First-principles data

Nd1 Ni2 Sb2 (I4/mmm, No. 139) by r2SCAN -> d_NN(Ni–Sb) 2.48 Å, d_NN(Nd–Sb) 3.39 Å
Ti4V2Ge3C3 (C2/c) by r2SCAN -> d_NN(V–C) 2.04 Å, d_NN(Ti–C) 2.12 Å, d_NN(V–Ge) 2.66 Å
Mg1 Se2 Zr1 (P63/mmc, No. 194) by r2SCAN -> d_NN(Mg–Se) 2.69 Å, d_NN(Zr–Se) 2.77 Å
S8 Ti1 V3 (P63mc, No. 186) by r2SCAN -> d_NN(V–S) 2.32 Å, d_NN(Ti–S) 2.34 Å